Co1 Ni3 O4 (P2/m)
functional: rigid-ion Morse (force field)
unit cell volume: 74.20 Å³
number of formula units Z: 1
volume per atom: 9.275 Å³

B1 Fe2 Ta1 (Cmcm)
functional: r2SCAN
unit cell volume: 177.0 Å³
number of formula units Z: 4
volume per atom: 11.06 Å³

Br4 Cl2 K2 Se1 (I4/m)
functional: r²SCAN+D4
cell volume (Z = 2): 536.6 Å³

Ba2 Fe1 Nb1 O6 (P4/mmm)
functional: PBEsol
remark: not the ground state
conventional cell volume (Z = 1): 130.2 Å³

Co1 Se2 Zn1 (P-4m2)
functional: r2SCAN
unit cell volume (4 atoms): 87.96 Å³

CoNi2CuPt (C2)
functional: r2SCAN
unit cell volume: 237.7 Å³
number of atoms in the cell: 20

Cr1 Na1 S1 Se1 (R3m)
functional: CHGNet 0.3.0 (machine-learned potential)
unit cell volume (hexagonal axes, Z = 3): 236.7 Å³

O7 Ti2 Tl2 (P21/m)
functional: r2SCAN
unit-cell volume: 262.2 Å³
number of atoms in the cell: 22

cubic Rb2Se
functional: PET-OMAD-S (machine-learned potential)
unit-cell volume: 502.7 Å³
number of atoms in the cell: 12

Zn4SSe3 (R3m)
functional: PBEsol
cell volume V (hexagonal axes, 24 atoms): 517.0 Å³

Ca1 Cu6 Ge2 (P4/mmm)
functional: r2SCAN
cell volume (9 atoms): 132.5 Å³

Fe2 Pd1 Sn1 (F-43m)
functional: r2SCAN
cell volume (Z = 4): 237.8 Å³